First-principles data

BaSr2Nb2O8 [R-3m] by a calculation of effective masses (r2SCAN on HSE06's structure, without spin-orbit coupling) -> splitting between the spin-up and spin-down conduction band minima 0.00 eV, energy separation to the next conduction band at the CBM 0.42 eV, smallest energy separation to the next band among states near the valence band maximum 0.01 eV, hole effective mass in the lightest direction 1.47 m0, largest principal effective mass of holes 2.77 m0, energy separation between the VBM and the opposite-spin valence band edge 0.00 eV
CuAu2InO6 [C2/c] by r2SCAN+rVV10 -> 46 component of the elastic stiffness tensor in Voigt notation 20.3 GPa
AlCrMoO6 [P42nm], calculated at 300 K by r2SCAN+U -> lattice contribution to the thermal conductivity 17 W/m·K, κL (isotopically pure) 17 W/m·K, lattice thermal conductivity of a polycrystal with 100 nm grains 10 W/m·K, thermal diffusivity due to phonons 5.8 mm²/s, volumetric heat capacity at constant volume 2.92 MJ/(m³ K), anharmonic phonon line width in % of frequency (heat-capacity-weighted average) 1.3
K2TaI6 [Fm-3m] by DFT (LDA) -> formation energy -1.19 eV atom⁻¹
PrHI2 [R3m] by r2SCAN+rVV10 -> hole effective mass in the ab plane 1.2 m0, hole effective mass along the c axis 0.98 m0
tetragonal zirconium(IV) oxide, Ge at the Zr position by DFT-HSE06 (remark: further charges may be stable) -> (-2/0) transition level above the valence band 4.32 eV, (-2/0) transition level below the conduction band 1.40 eV
Fe6In2SnPb3 [Imm2], at 6 GPa by optB86b-vdW (remark: not the ground state) -> net magnetic moment μ 0.93 Bohr magnetons per atom
ordered Mg0.5Cd0.5Sn2O3 [Pm], biaxial ε∥ = -2%, (001) plane by r2SCAN+D3(BJ) -> unit-cell edge length a 5.552 Å, unit-cell parameter b 3.887 Å, length of lattice vector c 9.510 Å, ρ 5.728 g/cm³, mean nearest-neighbour distance 2.087 Å, shortest Mg–neighbor distance in the first coordination shell 1.940 Å
ScIr2Ga (100) [P4/mmm], terminated by IrGa over ScIr and, on the other side, terminated by ScIr over IrGa by DFT-r2SCAN -> average surface energy 2.22 J m⁻², isotropic part of the mean tensile surface stress 3.7 N/m
NaZnP [P4/nmm], interstitial P by DD-RSH-CAM -> (-1/+1) transition level above the valence band 0.96 eV, (-1/+1) transition level below the conduction band 1.19 eV
Zr4AgN2 [Cmcm] by DFT-r2SCAN -> imaginary part of the interband dielectric function at 0.5 eV 42, imaginary part of the interband dielectric function at 0.75 eV 41, imaginary part of the interband dielectric function at 1 eV 39, imaginary part of the interband dielectric function at 1.25 eV 28, imaginary part of the interband dielectric function at 1.5 eV 22, imaginary part of the interband dielectric function at 2 eV 18
WxMo1−xS2 (x = 0.5) [P63/mmc], random solid solution by r2SCAN+rVV10 -> mean nearest-neighbour W–S distance 2.40 Å, mean nearest-neighbour Mo–S distance 2.41 Å